formula, space group, system, functional, remark, result
Ga2Te3 (digallium tritelluride), Cc, -, r²SCAN+rVV10 and r²SCAN, -, k²_max (thickness-shear mode) 0.4 %; largest effective transverse piezoelectric coefficient of a clamped film 0.13 C m⁻²; max. energy harvesting FoM 0.15 GPa
Sn4GeSi3, P1, "neutral Sn vacancy (next to 2 Si and 2 Sn), 32-atom cell", HLE17, -, DOS within ~0.4 eV of E_F 0.196 states/eV per atom
rock-salt rubidium hydride, Fm-3m, point defect Rb_i, r²SCAN+rVV10 with HSE06 band edges, -, ε(+/0) − E_v 3.77 eV; E_c − ε(+/0) 0.13 eV
Ti-Ru-Rh compound Ti3RuRh2, P4/mmm, -, r2SCAN meta-GGA, -, unscreened Drude plasma frequency ħω_p 4.70 eV; lowest principal unscreened plasma frequency 3.44 eV; lowest-energy plasmon 10.89 eV; absorptance averaged over the solar spectrum in the opaque limit 44 %; luminous transmittance T_lum for a 10 nm thin film 22 %; energy width ΔE of the hyperbolic window 0.00 eV
Li2ZnAt4, I-42m, -, r²SCAN+rVV10 shifted to the HSE06 gap, -, static refractive index n(0) 2.08; ion-clamped dielectric constant 4.33; refractive index at 589 nm 2.18; Δn(λ → ∞) 0.013; birefringence (λ = 589 nm) 0.013; Abbe number (ν_d) 14
O0.5714In0.1429Ga0.1429Zn0.1429 glass, -, "F substitutional on O (FO), averaged over sites", HSE06 hybrid DFT, this method failed its lab check; a learned potential made the glass; only 1 of 6 sites gave a value, ε(+/0) − E_v 3.24 eV; E_c − ε(+/0) -0.46 eV; ε(0/-) − E_v 3.30 eV; E_c − ε(0/-) -0.51 eV
inverse spinel magnesium gallate, Imma, "point defect Cl_O, Wyckoff 8i, at 0.24 0.25 0.0 in direct coordinates", HSE06 hybrid DFT, -, ε(+/0) − E_v 4.51 eV; E_c − ε(+/0) 0.04 eV
tungsten nickel phosphide WNiP, P-62m, -, PBEsol + SOC, -, superconducting critical temperature T_c at μ* = 0.10 9.3 K; superconducting critical temperature T_c at μ* = 0.16 5.2 K
FeAsP, Pmn21, -, r²SCAN + SOC, -, SOC-induced valence-band spin splitting 21 meV; conduction-band spin splitting 11 meV
Ba-Mg-In-Al compound Ba2MgIn3Al4, P-4m2, -, r2SCAN meta-GGA, -, N(E_F) 0.26 per eV per atom
Mg2RhAs, P63/mmc, -, r2SCAN meta-GGA, -, E_f -0.53 eV atom⁻¹
potassium yttrium neptunium sulfide K3Y3NpS8, R-3m, -, r²SCAN+rVV10, -, abs(m_spin) on Np (SOC) 2.78 μB
lanthanum ruthenium carbide La2RuC4, Ibam, -, r2SCAN meta-GGA, -, average imaginary part of the interband relative permittivity (800–2500 nm) 18
Co-Ir compound CoIr5, P-62m, -, r2SCAN meta-GGA, -, largest spin magnetic moment in an atom-centered sphere 2.07 μB
Ba3Rh2O9, R-3c, -, r2SCAN meta-GGA, -, calculated VBM–CBM gap 1.06 eV
Sc-Zr-In compound Sc6ZrIn3, P21/m, -, r2SCAN meta-GGA, -, E_f -0.34 eV atom⁻¹
bismuth telluride Bi4Te, P3m1, -, r²SCAN+rVV10, -, net magnetic moment μ 0.00 μB per atom
cubic RbH(100)/tetragonal Pb2ZrTiO6(110) [perovskite (100)], -, -, r²SCAN+rVV10 with HSE06 band edges, -, valence-band offset (film minus the substrate) 0.24 eV
MgZn3S4, Pm, electrons, HSE06 + SOC, -, thermoelectric power (TEP) at 300 K with doping of 1e+18 per cubic centimetre -298 μV K⁻¹; thermoelectric power (TEP) at 300 K with doping of 1e+19 per cubic centimetre -124 μV K⁻¹; thermoelectric power (TEP) at 300 K with doping of 1e+20 per cubic centimetre -32 μV K⁻¹
ZrFe4B, P6/mmm, -, r2SCAN meta-GGA, -, volume-normalised absorption cross-section of a small spherical particle in water over 400–700 nm 13 μm²/μm³; volume-normalised absorption cross-section of a small spherical particle in water over 700–1350 nm 4.5 μm²/μm³
AgAlGeSe4, I-4, -, r2SCAN meta-GGA, signs depend on the cell's orientation, second-order nonlinear coefficient d14 -39.1 pm/V; second-order nonlinear coefficient d31 1.57 pm/V
Tl2SnF4, P21/m, -, HSE06 hybrid DFT, -, calculated VBM–CBM gap 3.17 eV
Co-Ni-Ag compound Co2NiAg3, P3m1, -, TPSS, -, DOS within ~0.2 eV of E_F 0.874 states/eV per atom; spin polarisation in the vicinity of the Fermi level -65.85 %; max. atomic spin moment m_s 1.891 μB
LaFeC2, Amm2, -, r2SCAN meta-GGA, -, E_f -0.21 eV atom⁻¹
phenanthrene (C14H10), -, -, r²SCAN+rVV10, -, energy offset between the first and second valence bands 0.30 eV
MgTa2O6 (magnesium tantalate), Pbcn, point defect Ta_Mg, r²SCAN with HSE06 band edges, further charges may be stable, number of unpaired electrons in the +3 charge state 0.00; number of unpaired electrons in the +2 charge state 1; number of unpaired electrons in the +1 charge state 2; number of unpaired electrons in the -3 charge state 2
Mg-Ir-Pd compound Mg6IrPd2, P-3m1, "(10-10) facet, slab thickness = 7.9 Å", optB86b-vdW, -, work function Φ 3.90 eV
amorphous Si59Na33B8 oxide, -, -, r²SCAN+rVV10, a learned potential made the glass, electronic dielectric constant ε_el 2.19; total static dielectric constant 5.74
CrB2O4, C2/c, -, r²SCAN+U, has imaginary modes, most imaginary phonon frequency -159 cm-1; max. phonon frequency 1236 cm-1; highest long-wavelength LO phonon frequency ω_LO 1230 cm-1
strontium zinc phosphide Sr2ZnP2, Cmc21, point defect Cr_Zn, HSE06 hybrid DFT, -, ε(+/0) − E_v 0.13 eV; E_c − ε(+/0) 1.41 eV; ε(0/-) − E_v 0.68 eV; E_c − ε(0/-) 0.86 eV
C16H48Si8, P-1, -, r²SCAN+rVV10 shifted to the HSE06 gap, -, "absorption threshold for vertical transitions at α = 1 μm⁻¹ 4.97 eV; calculated absorption edge offset above E_g 0.54 eV; absorption threshold for vertical transitions at α = 10 μm⁻¹ 5.22 eV; direct absorption coefficient at 589 nm 0.00 per μm; ideal solar cell efficiency η (thickness L = 0.5 μm, direct absorption) 0.0 %"
BiIn2S4, Imma, holes, r²SCAN + SOC, "The undoped crystal's own electrons and holes change the coefficient by 10 μV/K or more up to 10²¹ per cm³ at 300 K, up to 10²¹ at 600 K and up to 10²¹ at 900 K, and the second set's often at heavier doping and lower temperature too. Those values, of which some even have their sign reversed, hang on the overlap, and on giving electrons and holes the same relaxation time. r2SCAN can close a real gap. HSE06 gives these bands no gap", thermoelectric power (TEP) at 300 K with doping of 1e+18 per cubic centimetre -3 μV K⁻¹; thermoelectric power (TEP) at 300 K with doping of 1e+19 per cubic centimetre -3 μV K⁻¹; thermoelectric power (TEP) at 300 K with doping of 1e+20 per cubic centimetre -3 μV K⁻¹; thermoelectric power (TEP) at 300 K with doping of 1e+21 per cubic centimetre -6 μV K⁻¹